First-principles data

tetragonal MnNi2Pt (#119)
functional: r2SCAN meta-GGA
zz component of the Mn electric-field-gradient tensor in its principal axis system: -1.19 ×10²¹ V/m²
Mn-site field-gradient asymmetry parameter: 0.00
Mn quadrupolar coupling magnitude: 9.52 MHz
highest NQR transition frequency for Mn: 2.86 MHz

orthorhombic ZrGeTeSe3 (#36)
functional: r2SCAN+rVV10
rms displacement of Te along the a axis at 298 K: 0.104 angstrom
root mean square displacement (RMSD) of Te along the crystallographic b axis at 298 K: 0.121 angstrom
rms thermal displacement of Te atoms parallel to c at 298 K: 0.095 angstrom
rms displacement of Se along the a axis at 298 K: 0.096 angstrom
root mean square displacement (RMSD) of Se along the crystallographic b axis at 298 K: 0.106 angstrom
rms thermal displacement of Se atoms parallel to c at 298 K: 0.103 angstrom

hexagonal Ba2AgCuAs2 (#187)
functional: MACE-MPA-0 (machine-learned potential)
V/N: 27.1 Å³ per atom

AlGeP (P3m1)
functional: r2SCAN meta-GGA
magnetic moment: 0.00 μB/atom

orthorhombic CaPdAg (#74)
functional: HSE06 hybrid DFT
V/N: 20.7 Å³ per atom

hexagonal Y3CuGeSe7 (#173), V(Y)
functional: r2SCAN with HSE06 band edges
remark: further charges may be stable
(+/2-) level relative to the valence band maximum: 0.46 eV
(+/2-) level's depth below the conduction band minimum: 1.60 eV
(2-/3-) level relative to the valence band maximum: 1.02 eV
(2-/3-) level's depth below the conduction band minimum: 1.04 eV

triclinic C12H32Br2CoO10 (#2)
functional: r2SCAN+rVV10
C24: 3.1 GPa
C25: -0.6 GPa
C26: -1.9 GPa
C34: 2.1 GPa
C35: 1.2 GPa
C36: 1.2 GPa

monoclinic Sb2AsS2 (#12)
functional: r2SCAN+rVV10
ρ: 5.17 g/cm³
decomposition energy (negative if stable): -9 meV per atom
cohesive energy (E_coh): 3.17 eV/atom
observed: density 5.21 g/cm³ (paakkonenite)

CuPt-ordered InGaP2 (#160)
functional: r2SCAN + spin-orbit coupling
intrinsic carrier conc. (T = 600 K): 4.7e+14 cm⁻³
intrinsic carrier conc. (T = 900 K): 3.2e+16 cm⁻³

alpha′-Ga2S3 (#9)
functional: r2SCAN meta-GGA
remark: signs depend on the cell's orientation
ionic contribution to the clamped EO tensor element r33: -1.59 pm/V
ionic contribution to the clamped EO tensor element r23: 1.38 pm/V
ionic contribution to the clamped EO tensor element r21: -0.39 pm/V
ionic contribution to the clamped EO tensor element r62: -0.40 pm/V
ionic contribution to the clamped EO tensor element r11: 0.16 pm/V
ionic contribution to the clamped EO tensor element r42: 0.63 pm/V

orthorhombic Mg3Pd4Ga4 (#71)
functional: r2SCAN meta-GGA
K_0: 97 GPa

monoclinic Mg(H2PO4)2·2H2O (#14)
functional: r2SCAN+rVV10
rms displacement of Mg along the a axis at 298 K: 0.095 angstrom
root mean square displacement (RMSD) of Mg along the crystallographic b axis at 298 K: 0.084 angstrom
rms thermal displacement of Mg atoms parallel to c at 298 K: 0.086 angstrom
rms displacement of H along the a axis at 298 K: 0.160 angstrom
root mean square displacement (RMSD) of H along the crystallographic b axis at 298 K: 0.162 angstrom
rms thermal displacement of H atoms parallel to c at 298 K: 0.152 angstrom